γ-UNa2F6 was studied in r2SCAN+U, where its largest atomic moment equals 1.67 μB, its magnetisation equals 0.00 T and its lead of parallel spins over the best other order equals -1 meV per magnetic atom.
CuGeP2 (I-42d) was studied in PET-OMAD-S (machine-learned potential), where its volume equals 18.3 Å³ per atom.